Within r²SCAN, NbMo4ReSi2 in P-4m2 is found to have a calculated density of 10.13 g/cm³, an energy above the convex hull of competing phases of 51 meV atom⁻¹, an E_coh per atom of 6.07 eV atom⁻¹ and a density of states at the Fermi level of 0.43 per eV per atom. tetragonal Ce4MgN5 in I4/mmm was studied in r²SCAN, where its G equals 77 GPa and its elastic modulus equals 194 GPa. the VPt2/GaN(000-1) interface was studied in r²SCAN, where its energy per unit interface area equals 1.66 J m-2. Within r²SCAN, tetragonal FeCoAl2 in P4/mmm is found to have a largest sphere-integrated spin magnetic moment of 2.10 μ_B. BaAu3Si in R3m was studied in r²SCAN, where its Ba 5d partial density of states at the Fermi level per eV per Ba atom equals 0.45, its Au 5d partial density of states at the Fermi level per eV per Au atom equals 0.044 and its Si 3p partial density of states at the Fermi level per eV per Si atom equals 0.19. Within r²SCAN+rVV10, monoclinic KBaNbSe4 in P21/m is found to have an energy above the convex hull of 0.0 meV atom⁻¹, an E_coh per atom of 4.47 eV atom⁻¹ and a calculated density of 4.28 g/cm³. Within PBEsol+DMFT, CrFe4Rh in F-43m is found to have a long-time d-shell moment in the paramagnet (maximum over sites) of 1.389 μ_B and a largest instantaneous d-shell magnetic moment of 2.625 μ_B. Within PBEsol+D3, a neutral Zn-on-Mg antisite (site 2 of 2) in Mg3Cd2ZnTe6 in P-4m2 (48-atom cell, from the pure elements) (remark: doubtful: it includes the strain energy of another functional's geometry) is found to have an E_form of 1.34 eV. Within HSE06, EuCdP2O7 in P-1 is found to have a calculated minimum direct band gap of 1.57 eV. Electrons in CsBr3 in Pnma was studied in HSE06 + SOC (remark: The electrons are so heavy that they may hop rather than move in bands, which the calculation assumes), where its 900 K Seebeck coefficient when doped to 1e+18 carriers per cubic centimeter equals -801 μV/K, its 900 K Seebeck coefficient when doped to 1e+19 carriers per cubic centimeter equals -603 μV/K, its 900 K Seebeck coefficient when doped to 1e+20 carriers per cubic centimeter equals -404 μV/K and its 900 K Seebeck coefficient when doped to 1e+21 carriers per cubic centimeter equals -201 μV/K. cubic Cs2PuBr6 in Fm-3m was studied in r²SCAN+U, where its Cs 5p orbital occupancy per atom equals 6.0, its mean energy of the filled cesium 5p states measured from the valence band edge equals -6.69 eV, its Pu 6d orbital occupancy per atom equals 2.4, its Pu 5f orbital occupancy per atom equals 4.9, its mean energy of the filled plutonium 5f states measured from the valence band edge equals -1.65 eV and its Br 4p orbital occupancy per atom equals 5.4. Within r²SCAN+rVV10, NaCdAcBr6 in P-31c is found to have an energy above the convex hull of 91 meV atom⁻¹, an E_coh per atom of 3.41 eV atom⁻¹, a calculated density of 4.68 g/cm³ and a formation energy per atom including spin-orbit coupling of -1.718 eV atom⁻¹. orthorhombic WNiSi in Pnma was studied in r²SCAN, where its bare Drude plasma energy equals 2.11 eV, its smallest principal Drude plasma energy ħω_p equals 1.69 eV, its lowest plasmon energy equals 23.20 eV, its solar absorptance of an opaque sample equals 46 %, its luminous transmittance T_lum for a 10 nm thin film equals 22 % and its width of the hyperbolic region equals 0.00 eV. Within r²SCAN+rVV10 shifted to the HSE06 gap, tetragonal MgCd2ZnSe4 in I-4 is found to have a refractive index in the long-wavelength limit of 2.37, an ion-clamped dielectric constant of 5.62, a 589 nm refractive index of 2.58, a birefringence Δn at long wavelengths of 0.016, a 589 nm birefringence of 0.016 and a direct absorption onset at α = 1 μm⁻¹ of 2.26 eV. Within r²SCAN, the (1 0 0) face of tetragonal chromium(II) hydride in I4/mmm is found to have a vacuum work function of 4.01 eV. Within r²SCAN+rVV10, monoclinic SmAg(C2O4)(SO4)·2H2O in P21/c is found to have an Ag 4d orbital occupancy per atom of 9.9, a mean energy of the filled silver 4d states measured from the valence band edge of -1.30 eV, a Sm 5d orbital occupancy per atom of 1.1, a mean energy of the filled samarium 5d states measured from the valence band edge of -5.13 eV, a H 1s orbital occupancy per atom of 0.4 and a mean energy of the filled hydrogen 1s states measured from the valence band edge of -8.04 eV.